Computed values

r2SCAN+rVV10 run on lead uranate (PbUO4) (Pbcm) finished: net magnetic moment μ = 0.00 μB/atom
r²SCAN run on Ga9Co2Ba (P6/mmm) finished: net magnetic moment μ = 0.00 μB/atom
r²SCAN run on CdNaRbO2 (Pnma) finished: net magnetic moment μ = 0.00 μB/atom
PBE run on Cr2TlLiS4 (Imma) finished: net magnetic moment μ = 0.75 μB/atom